Mn2Pt9Cu (#123) / r2SCAN / DOS at the Fermi level (SOC included) 0.86 per eV per atom / E_coh with spin-orbit coupling 5.09 eV atom⁻¹
La10Bi3Te3 (#189) / r²SCAN+rVV10 / DOS at the Fermi level (SOC included) 0.69 per eV per atom
Ca3AgAu4 (#123) / r2SCAN / DOS at the Fermi level (SOC included) 0.43 per eV per atom
Pt5InP (#123) / r2SCAN / DOS at the Fermi level (SOC included) 0.18 per eV per atom
IrPt2Zn6 (#12) / r2SCAN / DOS at the Fermi level (SOC included) 0.24 per eV per atom / E_coh with spin-orbit coupling 3.19 eV atom⁻¹
Ba2Pt6SiSb (#12) / r2SCAN / DOS at the Fermi level (SOC included) 0.37 per eV per atom
Sr2NiPt4Sb3 (#115) / r2SCAN / DOS at the Fermi level (SOC included) 0.53 per eV per atom
ScAuZn3 (#44) / r2SCAN / DOS at the Fermi level (SOC included) 0.35 per eV per atom
Nb6IrAl (#200) / r2SCAN / DOS at the Fermi level (SOC included) 0.78 per eV per atom / E_coh with spin-orbit coupling 6.40 eV atom⁻¹
Ti3Au2Ga3 (#71) / r2SCAN / DOS at the Fermi level (SOC included) 0.59 per eV per atom
La3Au2Zn4 (#12) / r2SCAN / DOS at the Fermi level (SOC included) 0.71 per eV per atom
SrPd4Sb2 (#136) / r2SCAN / DOS at the Fermi level (SOC included) 0.47 per eV per atom